Simulation summary

DFT-r2SCAN gives AuAlSe₂ (I4̄2d) a theoretical density of 6.547 g/cc, a ⟨dNN⟩ of 2.458 Å, a length of lattice vector a of 5.897 Å, a c of 11.14 Å and an average nearest-neighbor distance at the 4-coordinate Au site of 2.619 Å.
r2SCAN+rVV10 gives TaSe₄Cl₆ (P1̄) a mean atoms-in-molecules (AIM) charge on Ta of 2.61 e, a mean atoms-in-molecules (AIM) charge on Se of 0.19 e and a mean atoms-in-molecules (AIM) charge on Cl of -0.56 e.
DFT-r2SCAN gives Ag₄Au₂TaNbSe₃S₅ (Pm) an enthalpy of formation of -0.51 eV per atom.
r2SCAN+rVV10 predicts that C7H10F6O3 (P21) has a distance to the convex hull of 218 meV/atom, a cohesive energy (E_coh) of 4.41 eV per atom and a theoretical density of 1.82 g/cc.
DFT-r2SCAN gives PaIr₃ (Pm3̄m) an interband part of Im ε(ω) at a photon energy of 3 eV of 15 and an interband part of Im ε(ω) at a photon energy of 5 eV of 15.
r2SCAN with spin–orbit coupling predicts that electrons in Sr2AgO2F (R-3m) has a thermoelectric power at 300 K and a carrier density of 1e+18 cm⁻³ of -468 μV/K, a thermoelectric power at 300 K and a carrier density of 1e+19 cm⁻³ of -273 μV/K, a thermoelectric power at 300 K and a carrier density of 1e+20 cm⁻³ of -106 μV/K and a thermoelectric power at 300 K and a carrier density of 1e+21 cm⁻³ of -30 μV/K.
DFT-r2SCAN predicts that BaGa₁₂O₁₉ (P6₃mc) has a mean atoms-in-molecules (AIM) charge on Ba of 1.61 e, a mean atoms-in-molecules (AIM) charge on Ga of 1.99 e and a mean atoms-in-molecules (AIM) charge on O of -1.34 e.
r2SCAN+U predicts that MnCr₂O₄ (Fd3̄m) has a theoretical density of 4.91 g/cc and an energy relative to competing phases of -46 meV/atom. In experiments on MnCr2O4 (Fd-3m), the density is 4.97 g/cm³ (spinel).
r2SCAN+rVV10 shifted to the HSE06 gap gives Sr₂BiAlSe₅ (Cmc2₁) a calculated energy difference ΔE (absorption onset minus band gap) of 0.23 eV, an optical absorption edge at 10 μm⁻¹ (direct transitions only) of 3.06 eV, a direct absorption coefficient at 589 nm of 0.00 per μm and an ideal solar cell efficiency for a 0.5 μm thick absorber with direct absorption only of 9.4 %.
DFT-r2SCAN predicts that Ni₇PtSi₈ (P1̄) has a 45 component of the elastic stiffness tensor in Voigt notation of 7.2 GPa, a 46 component of the elastic stiffness tensor in Voigt notation of -0.1 GPa and a 56 component of the elastic stiffness tensor in Voigt notation of -0.5 GPa.
r2SCAN with HSE06 band edges predicts that interstitial H in KTlO2 (R-3m) (in the growth that favours it most) has a formation energy ΔEf with the Fermi level at the center of the bandgap of 0.16 eV.
r2SCAN+U gives GdV(PO₄)₂ (C2) (for T = 600 K) a lattice thermal conductivity κL of 2.0 W/m·K, an isotope-pure lattice thermal conductivity (LTC) of 2.0 W/m·K, a κph with boundary scattering for 100 nm grains of 1.7 W/m·K, a phonon thermal diffusivity of 0.65 mm²/s, a CV of 3.01 MJ/(m³ K) and an anharmonic linewidth/frequency (heat-capacity-weighted, %) of 4.4.